Simulation summary

With DFT-r2SCAN, we obtain for Co3Ni2Pd (P2/m, monoclinic) an average of the 12 shortest interatomic distances from the Pd site of 2.565 Å.